Calculated properties

formula; symmetry; functional; result
GaLiMgPt; #186; r2SCAN+rVV10; "unit cell volume 131.6 Å³; number of atoms in the cell 8; volume per atom 16.45 Å³"
Gd2S3-type O3Sc2; -; DFT-HSE06; "unit cell volume 206.2 Å³; number of atoms in the cell 20; volume per atom 10.31 Å³"
CsEuS2; #194; DFT-r2SCAN; "unit-cell volume 247.3 Å³; number of atoms in the cell 8"
MgAl2ZrO6; R32; DFT-PBE; "volume of the conventional unit cell (hexagonal axes) 290.2 Å³; number of formula units Z 3; volume per atom 9.673 Å³"